DFT results

crystal; space group; case; functional; unrelaxed defect formation energy [eV]
Th₃Au₃Pb₄; I-43d, #220; neutral thorium monovacancy, thorium-rich environment; DFT-r2SCAN; 3.95